Simulation summary

r²SCAN+rVV10 predicts that RbAlSe2 [Fddd, orthorhombic] has a Rb a-axis RMS displacement at 298 K of 0.191 Å, a b-axis RMS displacement of Rb at 298 K of 0.184 Å, a square root of the c-axis mean-square displacement (MSD) of Rb at 298 K of 0.170 Å, an Al a-axis RMS displacement at 298 K of 0.110 Å, a b-axis RMS displacement of Al at 298 K of 0.142 Å and a square root of the c-axis mean-square displacement (MSD) of Al at 298 K of 0.143 Å.